| Crystal | Space group | System | Method | Remark | Result | experimental value |
|---|---|---|---|---|---|---|
| O8Sn3Ti | C222, No. 21 | - | DFT (PBEsol) | - | volume 13.2 Å³/atom | - |
| Au2Ca3Pt | Cmmm, No. 65 | - | r2SCAN meta-GGA | - | elastic constant (C44) 29.6 GPa; elastic constant (C55) 29.6 GPa; elastic constant (C66) 22.7 GPa | - |
| Fe2O3 (iron(III) oxide) | C2/c, No. 15 | - | r²SCAN+U | - | density 4.85 g/cm³; energy above competing phases 39 meV/atom | Fe2O3 (trigonal, R-3c): density 5240 kg/m³ (293 K) |
| B2CaNbO6 | R-3, No. 148 | - | r2SCAN meta-GGA | - | elastic constant (C11) 248 GPa; elastic constant (C12) 109 GPa; elastic constant (C13) 85.8 GPa; elastic constant (C33) 139 GPa; elastic constant (C44) 47.4 GPa; elastic constant (C14) 25.1 GPa | - |
| ordered CdS0.5Te0.5 | P-4m2, No. 115 | - | r2SCAN meta-GGA | - | volume 30.1 Å³/atom | - |
| Ba3BiIrO9Ru | Cc, No. 9 | (010) surface plane, terminated by half a layer of Ba2Bi2O2 over 4 O | r2SCAN meta-GGA | - | outer atoms move out from slab middle (O) -0.10 Å; outer atoms move out from slab middle (Bi) -0.09 Å; outer atoms move out from slab middle (Ba) -0.33 Å | - |
| C10H22MgO2 | C2/c, No. 15 | - | r²SCAN+rVV10 | - | distance to the next valence band 0.00 eV | - |
| ordered AlP0.5As0.25Sb0.25 | P-42m, No. 111 | - | GFN1-xTB (tight binding) | - | lowest optical phonon at the zone centre (negative if imaginary) 44.90 cm⁻¹ | - |
| Mo3NPt | Pm-3m, No. 221 | - | r2SCAN meta-GGA | - | field gradient Vzz (Mo) -10.0 ×10²¹ V/m²; field gradient's asymmetry (Mo) 0.00; quadrupole coupling size (Mo) 5.32 MHz; highest NQR line (Mo) 1.60 MHz; field gradient Vzz (Pt) 0.00 ×10²¹ V/m²; field gradient Vzz (N) 0.00 ×10²¹ V/m² | - |
| Cu3Ag2 | P4/m | - | r2SCAN meta-GGA | - | density 9.75 g/cm³; energy above competing phases 117 meV/atom; cohesive energy 3.37 eV/atom; states at Fermi level 0.25 per eV per atom | - |
| Na2Co2(C2O4)3·2H2O | P2_1/c, No. 14 | - | r²SCAN+U+rVV10 | - | electron effective mass 19.00 m_e | - |
| AgAl3La | Cmcm, No. 63 | - | r2SCAN meta-GGA | - | shear modulus 39.9 GPa; Young's modulus 103 GPa; Poisson ratio 0.29; density 5.18 g/cm³; hydrostatic bulk modulus 80.5 GPa; universal anisotropy index 1.0 | - |
| Sc4Pd15In | P4/mmm | - | r2SCAN meta-GGA | - | states at the Fermi level 0.62 per eV per atom | - |
| SrAl | R-3m | - | r²SCAN+rVV10 | - | width of hyperbolic range 0.00 eV; mean interband ε2 from 800 to 2500 nm 21 | - |
| ordered Mg0.375Cd0.25Zn0.375S | Pm, No. 6 | substitutional P on the S site (PS) (site 6 of 8), 1 out of 16 | r2SCAN meta-GGA | - | lattice constant a 6.869 Å; lattice constant b 3.950 Å; lattice constant c 13.09 Å; mean distance from the doped site to its 4 nearest neighbours 2.410 Å; change in volume per atom 0.236 % | - |
| Er2Na3NdSe6 | C2/m, No. 12 | - | r²SCAN+rVV10 shifted to the HSE06 gap | 4f levels left out | onset of direct absorption at 1 per μm 3.49 eV; calculated onset above band gap 0.89 eV; onset of direct absorption at 10 per μm 3.61 eV; direct absorption at 589 nm 0.00 per μm; efficiency of an ideal solar cell 0.5 μm thick by direct absorption 1.2 % | - |
| a-Ti0.6Nb0.4O2.2 deposited on 4H-SiC | - | - | r²SCAN with hybrid band edges | a learned potential made the glass | hole barrier 2.191 eV | - |
| BeSiAsP | Cc | at 600 K | r2SCAN meta-GGA | - | lattice thermal conductivity within one 100 nm grain (a) 12 W/(m K); lattice thermal conductivity within one 100 nm grain (b) 12 W/(m K); lattice thermal conductivity within one 100 nm grain (c) 13 W/(m K) | - |
| La2SeSn | Cmcm, No. 63 | - | r²SCAN+rVV10 | - | elastic constant (C44) 17.4 GPa; elastic constant (C55) 71.1 GPa; elastic constant (C66) 23.4 GPa | - |
| VB (vanadium monoboride) | Pnma, No. 62 | - | vdW-DF-cx | - | density of states within about 0.2 eV of the Fermi level 0.262 states/eV per atom | - |
| Ir4O24Sr11 | I4_1/a, No. 88 | - | r2SCAN meta-GGA | - | electrons per atom (filled shells, Ir 5d) 5.9; band centre from the Fermi level (filled shells, Ir 5d) -5.39 eV; electrons per atom (filled shells, O 2p) 5.0; band centre from the Fermi level (filled shells, O 2p) -2.54 eV | - |
| AuSbSe | Pm | - | r2SCAN meta-GGA | - | interband ε2 (3 eV) 15; interband ε2 (5 eV) 6.3 | - |
| AuPdTi | Cmmm, No. 65 | 1:1 superlattice | DFT (PBEsol) | - | mean distance from Pd to its 10 nearest neighbours 2.769 Å | - |
| Ba2MoO4 | I4/mmm, No. 139 | - | r2SCAN meta-GGA | - | calculated band gap 0.00 eV | - |